PET-OMAD-S (machine-learned potential) gives Ag2Sn3GeTe6 in C2/m a formation energy of -0.18 eV/atom. r²SCAN gives orthorhombic MgFeGe₂ in Cmcm a formation energy of 0.00 eV/atom.